| Crystal | Space group | Functional | (ρλ)_max (worst transport axis) [×10⁻¹⁶ Ω m²] |
|---|---|---|---|
| NiPdCu2 | P4/mmm | r2SCAN | 11.3 |